We ran DFT-r2SCAN on Hf<sub>3</sub>Se in Cmcm and found that its ΔE<sub>hull</sub> is 64 meV atom⁻¹, its cohesive energy is 6.04 eV/atom, its D(E<sub>F</sub>) is 0.55 per eV per atom, its band value of the electronic specific heat coefficient is 5.16 mJ/(mol K²), its density is 12.76 g/cc and its formation energy with SOC is -0.635 eV/atom.
We ran PBEsol+DMFT on AlIrPt<sub>2</sub>Co<sub>2</sub> in P4mm (constrained to the Co<sub>2</sub>Pt<sub>2</sub>NiAl lattice) and found that its Sommerfeld coefficient γ is 73.56 mJ/(mol K²).